Within SCAN, orthorhombic MgPtPdSi (Pmmm, no. 47) is found to have a cell volume of 56.30 Å³, a number of atoms in the cell of 4 and a volume per atom of 14.08 Å³.